{"formula": "BiGa2BO6", "sg": "No. 15", "xc": "r2SCAN shifted to the HSE06 gap", "refractive index at 589 nm (nearly perpendicular to the bc plane)": 1.99, "refractive index at 589 nm (along b)": 2.03, "refractive index at 589 nm (at 3° from c)": 2.06}
{"formula": "CsNdHgTe3", "sg": "Cmcm", "xc": "r2SCAN+rVV10 shifted to the HSE06 gap", "refractive index at 589 nm (along a)": 3.30, "refractive index at 589 nm (along b)": 2.94, "refractive index at 589 nm (along c)": 3.31}
{"formula": "CrBrF6", "sg": "No. 4", "xc": "r2SCAN+rVV10 shifted to the HSE06 gap", "refractive index at 589 nm (at 19° from a)": 1.54, "refractive index at 589 nm (along b)": 1.68, "refractive index at 589 nm (at 13° from c)": 1.72}
{"formula": "PuOsH5", "sg": "Cmcm", "xc": "r2SCAN shifted to the HSE06 gap", "refractive index at 589 nm (along a)": 2.93, "refractive index at 589 nm (along b)": 2.84, "refractive index at 589 nm (along c)": 3.07}
{"formula": "C6H12PN3", "sg": "No. 160", "xc": "r2SCAN+rVV10 shifted to the HSE06 gap", "refractive index at 589 nm (across c)": 1.76, "refractive index at 589 nm (along c)": 1.80}
{"formula": "BaAu2GeSe2S2", "sg": "No. 5", "xc": "r2SCAN+rVV10 shifted to the HSE06 gap", "refractive index at 589 nm (at 30° from a)": 2.74, "refractive index at 589 nm (at 14° from c)": 2.96, "refractive index at 589 nm (along b)": 2.99}
{"formula": "C6H6Cl2FeN2S2", "sg": "No. 15", "xc": "r2SCAN+rVV10 shifted to the HSE06 gap", "refractive index at 589 nm (along b)": 1.72, "refractive index at 589 nm (at 40° from a)": 1.88, "refractive index at 589 nm (at 34° from c)": 2.05}
{"formula": "Dy4B6O15", "sg": "C2/c", "xc": "r2SCAN shifted to the HSE06 gap", "refractive index at 589 nm (along b)": 1.82, "refractive index at 589 nm (at 17° from c)": 1.84, "refractive index at 589 nm (at 23° from a)": 1.84}